Simulation summary

compound & space group & method & result \\
\hline
Au$_2$BaGa$_2$Mg$_2$ & No. 166 & r²SCAN & energy above hull 29 meV/atom; cohesive energy 3.14 eV/atom; states at Fermi level 0.58 per eV per atom; unenhanced Sommerfeld coefficient 9.66 mJ/(mol K²); density 7.35 g/cm³; formation energy with spin-orbit coupling -0.591 eV/atom \\
Co$_2$Ge$_7$Y$_3$ & No. 65 & r²SCAN & energy above hull 22 meV/atom; cohesive energy 4.66 eV/atom; states at Fermi level 0.49 per eV per atom; unenhanced Sommerfeld coefficient 13.8 mJ/(mol K²); density 6.82 g/cm³ \\
Sb4AsTe7 & P-3m1 & r²SCAN+rVV10 & energy above hull 47 meV/atom; cohesive energy 2.71 eV/atom; states at Fermi level 0.41 per eV per atom; unenhanced Sommerfeld coefficient 11.5 mJ/(mol K²); density 6.40 g/cm³; formation energy with spin-orbit coupling -0.056 eV/atom \\
La$_3$Ni$_2$Ru & No. 123 & r²SCAN & energy above hull 123 meV/atom; cohesive energy 4.74 eV/atom; states at Fermi level 0.50 per eV per atom; unenhanced Sommerfeld coefficient 7.08 mJ/(mol K²); density 7.94 g/cm³ \\
ScInPo2 & R-3m & r²SCAN+rVV10 & energy above hull 31 meV/atom; cohesive energy 3.68 eV/atom; states at Fermi level 0.13 per eV per atom; unenhanced Sommerfeld coefficient 1.24 mJ/(mol K²); density 7.41 g/cm³; formation energy with spin-orbit coupling -0.640 eV/atom \\
B$_6$WZr$_2$ & No. 191 & r²SCAN & energy above hull 99 meV/atom; cohesive energy 7.01 eV/atom; states at Fermi level 0.26 per eV per atom; unenhanced Sommerfeld coefficient 5.58 mJ/(mol K²); density 8.20 g/cm³; formation energy with spin-orbit coupling -0.725 eV/atom \\
Ba$_8$GaSn$_2$ & No. 12 & r²SCAN & energy above hull 33 meV/atom; cohesive energy 2.81 eV/atom; states at Fermi level 0.31 per eV per atom; unenhanced Sommerfeld coefficient 8.1 mJ/(mol K²); density 4.64 g/cm³ \\
Cr4GaC2As & P-6m2 & r²SCAN & energy above hull 54 meV/atom; cohesive energy 4.46 eV/atom; states at Fermi level 0.39 per eV per atom; unenhanced Sommerfeld coefficient 7.28 mJ/(mol K²); density 6.54 g/cm³ \\
NiRh6Ga5 & Immm & r²SCAN & energy above hull 0.0 meV/atom; cohesive energy 4.94 eV/atom; states at Fermi level 0.26 per eV per atom; unenhanced Sommerfeld coefficient 7.3 mJ/(mol K²); density 10.64 g/cm³ \\
PdY$_3$ & No. 62 & r²SCAN & energy above hull 0.0 meV/atom; cohesive energy 4.60 eV/atom; states at Fermi level 0.92 per eV per atom; unenhanced Sommerfeld coefficient 8.72 mJ/(mol K²); density 5.48 g/cm³ \\
CrMgRh$_2$ & No. 225 & r²SCAN & energy above hull 22 meV/atom; cohesive energy 4.33 eV/atom; states at Fermi level 0.61 per eV per atom; unenhanced Sommerfeld coefficient 5.76 mJ/(mol K²); density 8.33 g/cm³ \\
Ge$_2$Ni$_8$Si & No. 71 & r²SCAN & energy above hull 48 meV/atom; cohesive energy 4.79 eV/atom; states at Fermi level 0.42 per eV per atom; unenhanced Sommerfeld coefficient 10.8 mJ/(mol K²); density 8.56 g/cm³ \\
MgNbRh$_2$ & No. 139 & r²SCAN & energy above hull 13 meV/atom; cohesive energy 5.31 eV/atom; states at Fermi level 0.36 per eV per atom; unenhanced Sommerfeld coefficient 3.40 mJ/(mol K²); density 8.77 g/cm³ \\
La2YAl2 & Immm & r²SCAN & energy above hull 42 meV/atom; cohesive energy 4.18 eV/atom; states at Fermi level 0.58 per eV per atom; unenhanced Sommerfeld coefficient 6.85 mJ/(mol K²); density 4.91 g/cm³ \\
Bi$_5$Ca$_8$Sb & No. 82 & r²SCAN+rVV10 & energy above hull 5 meV/atom; cohesive energy 3.43 eV/atom; states at Fermi level 0.68 per eV per atom; unenhanced Sommerfeld coefficient 22.5 mJ/(mol K²); density 5.64 g/cm³; formation energy with spin-orbit coupling -1.071 eV/atom \\
CaCuSn$_2$ & No. 71 & r²SCAN & energy above hull 38 meV/atom; cohesive energy 3.50 eV/atom; states at Fermi level 0.29 per eV per atom; unenhanced Sommerfeld coefficient 2.68 mJ/(mol K²); density 5.99 g/cm³; formation energy with spin-orbit coupling -0.378 eV/atom \\
BiPd$_6$Pt & No. 123 & r²SCAN & energy above hull 21 meV/atom; cohesive energy 4.21 eV/atom; states at Fermi level 0.94 per eV per atom; unenhanced Sommerfeld coefficient 17.76 mJ/(mol K²); density 13.51 g/cm³; formation energy with spin-orbit coupling -0.106 eV/atom \\
DyS & Fm-3m & r²SCAN & energy above hull 0.0 meV/atom; states at Fermi level 0.42 per eV per atom; unenhanced Sommerfeld coefficient 1.98 mJ/(mol K²); density 7.75 g/cm³ \\
Ag$_2$Ga$_3$ & No. 43 & r²SCAN & energy above hull 111 meV/atom; cohesive energy 2.75 eV/atom; states at Fermi level 0.30 per eV per atom; unenhanced Sommerfeld coefficient 3.50 mJ/(mol K²); density 7.84 g/cm³ \\
CoGeO$_6$Ru & No. 163 & r²SCAN+U & energy above hull 99 meV/atom; states at Fermi level 0.35 per eV per atom; unenhanced Sommerfeld coefficient 7.56 mJ/(mol K²); density 5.94 g/cm³ \\
Ir$_2$Ti & No. 65 & r²SCAN & energy above hull 1 meV/atom; cohesive energy 7.16 eV/atom; states at Fermi level 0.56 per eV per atom; unenhanced Sommerfeld coefficient 3.93 mJ/(mol K²); density 16.49 g/cm³; formation energy with spin-orbit coupling -0.847 eV/atom \\
Ba$_2$InS$_5$Te & No. 36 & r²SCAN+rVV10 & energy above hull 62 meV/atom; cohesive energy 4.11 eV/atom; states at Fermi level 0.07 per eV per atom; unenhanced Sommerfeld coefficient 1.44 mJ/(mol K²); density 4.60 g/cm³; formation energy with spin-orbit coupling -1.327 eV/atom \\
Cu$_3$Ti$_2$Zr$_3$ & No. 71 & r²SCAN & energy above hull 65 meV/atom; cohesive energy 4.83 eV/atom; states at Fermi level 0.87 per eV per atom; unenhanced Sommerfeld coefficient 16.32 mJ/(mol K²); density 6.71 g/cm³ \\
Ti4InGa5 & P4/m & r²SCAN & energy above hull 25 meV/atom; cohesive energy 3.98 eV/atom; states at Fermi level 0.54 per eV per atom; unenhanced Sommerfeld coefficient 12.8 mJ/(mol K²); density 6.72 g/cm³ \\